Simulation summary

1. Sc2TeSe2 (space group Immm): a thermal average over PBEsol's bands (fitted to HSE06's) electron conductivity effective mass (HSE06) 0.437 m_e
2. zinc-blende cadmium telluride (space group F-43m), carriers: both: a thermal average over PBEsol's bands (fitted to HSE06's, with spin-orbit coupling) electron conductivity effective mass (HSE06) 0.103 m_e, conductivity effective mass of holes from the HSE06 band structure 0.557 m_e